The (100) surface of NbAs in I41md (6.9 Å film) was studied in rev-vdW-DF2 (remark: doubtful: it includes the strain energy of another functional's geometry), where its specific surface energy equals 2.39 J m-2.
Within DFT-PBE, ThGa<sub>2</sub> (10-11) in P6/mmm is found to have a specific surface energy of 1.08 J m-2.
In the lab, Ga (Cmce) shows a mean surface energy of 0.77 J/m² (293 K). Within DFT (r2SCAN), the (221) surface of γ-Ga in Cmcm is found to have a specific surface energy of 0.56 J m-2.
LaIr<sub>2</sub>B<sub>2</sub>C (114) in I4/mmm was studied in DFT (r2SCAN), where its specific surface energy equals 1.87 J m-2.
Within DFT-PBE, Co<sub>3</sub>Si (111) in Pm-3m is found to have a specific surface energy of 1.79 J m-2.
Within DFT (r2SCAN), BaRu<sub>2</sub>Ge<sub>2</sub> (001) in I4/mmm (alternative slab cut) is found to have a specific surface energy of 0.96 J m-2.
Within r2SCAN+rVV10, the (100) surface of PdNiGe2 in Pmn21 (7.0 Å film) (remark: doubtful: it includes the strain energy of another functional's geometry) is found to have a specific surface energy of 1.59 J m-2.
Pa<sub>2</sub>C<sub>2</sub>BrCl (001) in P4mm was studied in DFT (r2SCAN), where its specific surface energy equals 0.09 J m-2.
PdBi (10-10) in P6<sub>3</sub>/mmc was studied in DFT-PBE, where its specific surface energy equals 0.63 J m-2.
The (310) surface of hafnon (hafnium silicate) was studied in DFT (r2SCAN), where its specific surface energy equals 1.40 J m-2.
YScInN<sub>3</sub> (010) in Imm2 (d<sub>slab</sub> = 9.5 Å) was studied in MACE-MPA-0 (machine-learned potential), where its specific surface energy equals 0.97 J m-2.
Within DFT (r2SCAN), NbMoAs<sub>2</sub>S<sub>4</sub> (0001) in R3m is found to have a specific surface energy of 0.04 J m-2.
Within DFT-PBE, Sc<sub>2</sub>InN<sub>3</sub> (100) in C2/m (d<sub>slab</sub> = 20.4 Å) (remark: doubtful: it includes the strain energy of another functional's geometry) is found to have a specific surface energy of 0.87 J m-2.
HgInAsSe (01-18) in R3m was studied in DFT-PBE, where its specific surface energy equals 0.30 J m-2.
Within EAM (force field), AgCu<sub>2</sub>Al<sub>3</sub> (110) in P2/m (d<sub>slab</sub> = 4.8 Å) is found to have a specific surface energy of 1.28 J m-2.
α-ThSi2-type ytterbium disilicide (105) was studied in r2SCAN+rVV10, where its specific surface energy equals 1.00 J m-2.
AgBiAsI (11-20) in R3m (d<sub>slab</sub> = 12.5 Å) was studied in PBE+D3(BJ) (remark: doubtful: it includes the strain energy of another functional's geometry), where its specific surface energy equals 0.42 J m-2.
NbW<sub>2</sub> (010) in Fmmm (d<sub>slab</sub> = 6.8 Å) was studied in PET-OMat-S (machine-learned potential), where its specific surface energy equals 2.91 J m-2.
Th<sub>3</sub>SnB (100) in Pm-3m was studied in r2SCAN+rVV10, where its specific surface energy equals 1.12 J m-2.
ZrTa<sub>2</sub>C<sub>3</sub> (10-10) in P-3m1 (d<sub>slab</sub> = 5.5 Å) was studied in MACE-MPA-0 (machine-learned potential), where its specific surface energy equals 3.42 J m-2.
AcRu<sub>4</sub>B<sub>4</sub> (110) in P4<sub>2</sub>/n was studied in DFT (r2SCAN), where its specific surface energy equals 2.02 J m-2.
Sr<sub>2</sub>ThC<sub>6</sub> (110) in I4/mmm was studied in r2SCAN+rVV10, where its specific surface energy equals 0.62 J m-2.
Within r2SCAN+rVV10, CaCuSb (10-13) in P6<sub>3</sub>/mmc is found to have a specific surface energy of 1.07 J m-2.
Within DFT-PBE, aluminum monoxycarbide (11-20) in P-6m2 (d<sub>slab</sub> = 3.5 Å) (remark: doubtful: it includes the strain energy of another functional's geometry) is found to have a specific surface energy of 1.12 J m-2.
Within revPBE, Pb<sub>5</sub>Se<sub>3</sub>Te<sub>2</sub> (100) in C2/m (d<sub>slab</sub> = 6.5 Å) (remark: doubtful: it includes the strain energy of another functional's geometry) is found to have a specific surface energy of 0.35 J m-2.
MoGeSi (110) in I4mm (d<sub>slab</sub> = 4.6 Å) was studied in DFT-PBEsol (remark: doubtful: it includes the strain energy of another functional's geometry), where its specific surface energy equals 2.16 J m-2.
ScTiNi<sub>2</sub> (111) in Fm-3m (without spin polarization) was studied in DFT (r2SCAN), where its specific surface energy equals 1.72 J m-2.
Within DFT-PBE, NiCuBe<sub>6</sub> (10-10) in P-6m2 (without spin polarization) is found to have a specific surface energy of 1.82 J m-2.
Within r2SCAN+rVV10, the (001) surface of CsYBe4N4 in P4/nbm (another cut) (remark: may be polar) is found to have a specific surface energy of 1.01 J m-2.
Within DFT-PBE, the (011) surface of CaSb2 in P21/m is found to have a specific surface energy of 0.40 J m-2.
Within r2SCAN+rVV10, antiperovskite Yb<sub>3</sub>SnO (111) is found to have a specific surface energy of 1.36 J m-2.
Within DFT-PBE, ZrTiAs (100) in P4/nmm is found to have a specific surface energy of 1.80 J m-2.